Simulation summary

## MoS₂Te₂V in Cm
HSE06+D3(BJ) results
total magnetic moment per atom: 0.18 Bohr magnetons per atom